Calculated properties

## Nb1 O8 Sc1 Ta1 Y1 (space group P2)
r2SCAN results
conventional cell volume (12 atoms): 145.5 Å³
volume per atom: 12.12 Å³

## Sr7Al12WO24Se2 (space group Cm)
r2SCAN results
unit cell volume: 1600 Å³
number of formula units Z: 2

## Cs2AgBiBr6 (space group Fm-3m)
r2SCAN+D3 results
unit cell volume (Z = 4): 1431 Å³

## O2 Sr1 Tl2 (space group R-3m)
r2SCAN+rVV10 results
unit-cell volume (hexagonal axes, Z = 3): 307.5 Å³